formula  symmetry  theory  unit cell volume (7 atoms) [Å³]  volume per atom [Å³]
MnCu5P  P4/mmm  PBEsol  88.50  12.64